First-principles data

r2SCAN+rVV10 predicts that triclinic Au<sub>2</sub>SeBr<sub>3</sub> (P-1) has a valence band DOS mass of 1.7 mₑ, a 300 K effective density of valence-band states N<sub>V</sub> of 5.4e+19 cm^-3 and a VB1–VB2 splitting of 0.07 eV.